r²SCAN predicts that TbAsSe [Pnma] (at 300 K) has a median phonon MFP for thermal transport of 19 nm, a thermal-conductivity-weighted median phonon group velocity of 2.0 km/s and a median lifetime of heat-carrying phonons of 10 ps.

r²SCAN gives inverse spinel magnesium indium oxide [Imma] (T = 300 K) a median phonon MFP for thermal transport of 160 nm, a thermal-conductivity-weighted median phonon group velocity of 3.3 km/s and a median lifetime of heat-carrying phonons of 43 ps.

r²SCAN predicts that V₄Y₃LaO₁₆ [C222] (T = 600 K) has a median phonon MFP for thermal transport of 13 nm, a thermal-conductivity-weighted median phonon group velocity of 3.4 km/s and a median lifetime of heat-carrying phonons of 3.3 ps.

r²SCAN predicts that CsVP2S7 [C2] (at 300 K) has a median phonon MFP for thermal transport of 2.7 nm, a thermal-conductivity-weighted median phonon group velocity of 1.4 km/s and a median lifetime of heat-carrying phonons of 1.8 ps.

r²SCAN gives HfLiRbS₃ [Cmcm] (T = 300 K) a median phonon MFP for thermal transport of 21 nm, a thermal-conductivity-weighted median phonon group velocity of 2.2 km/s and a median lifetime of heat-carrying phonons of 11 ps.

r²SCAN predicts that ZnInPS [R3m] (at 300 K) has a median phonon MFP for thermal transport of 170 nm, a thermal-conductivity-weighted median phonon group velocity of 2.5 km/s and a median lifetime of heat-carrying phonons of 64 ps.

r²SCAN+U predicts that monoclinic CoBa₂Si₂O₇ (T = 600 K) has a median phonon MFP for thermal transport of 13 nm, a thermal-conductivity-weighted median phonon group velocity of 2.5 km/s and a median lifetime of heat-carrying phonons of 4.4 ps.

r²SCAN gives VBiCa₂O₆ [Cmc2₁] (T = 300 K) a median phonon MFP for thermal transport of 16 nm, a thermal-conductivity-weighted median phonon group velocity of 2.4 km/s and a median lifetime of heat-carrying phonons of 6.4 ps.

r²SCAN predicts that Ga₄B₆O₁₅ [R3] (T = 600 K) has a median phonon MFP for thermal transport of 26 nm, a thermal-conductivity-weighted median phonon group velocity of 3.8 km/s and a median lifetime of heat-carrying phonons of 6.1 ps.

r²SCAN predicts that tau-MnAl [P4/mmm] (at 600 K) has a median phonon MFP for thermal transport of 9.4 nm, a thermal-conductivity-weighted median phonon group velocity of 3.4 km/s and a median lifetime of heat-carrying phonons of 2.9 ps.